| Compound | Symmetry | System | Method | Third-order force as a percentage of the second-order force for classical thermal displacements | Γ_4ph as a percentage of Γ_total for heat-carrying phonons | Tunnelling contribution as a percentage of thermal conductivity |
|---|---|---|---|---|---|---|
| triclinic MgAl2Te3Se | P1 | 300 K | r2SCAN+rVV10 | 19 | 8 | 1 |
| tetragonal BaPr2CuO5 | P4/mbm | 300 K | r2SCAN | 15 | 9 | 13 |
| monoclinic ZnSn2F6 | P2_1/c | 300 K | r2SCAN | 24 | 21 | 34 |
| monoclinic HfTaO3N | P2_1 | 600 K | r2SCAN | 17 | 5 | 9 |
| ScTe | P63/mmc | at 600 K | r2SCAN | 29 | 13 | 13 |
| rhombohedral Mg2ScCr3Se8 | R-3m | 300 K | r2SCAN | 18 | 6 | 2 |
| ZnCrN2 | Pna21 | at 300 K | r2SCAN | 18 | 6 | 1 |
| CuAu-ordered GaAlN2 | P-4m2 | at 300 K | r2SCAN | 13 | 2 | 0.00 |
| zinc-blende cadmium oxide | - | 300 K | r2SCAN | 26 | 20 | 1 |
| tetragonal Cs2MgH4 | I4/mmm | 300 K | r2SCAN | 24 | 9 | 4 |
| SrZn2As2 | P-3m1 | at 300 K | r2SCAN | 23 | 7 | 2 |
| hexagonal KZnAs | P-6m2 | 300 K | r2SCAN+rVV10 | 22 | 14 | 1 |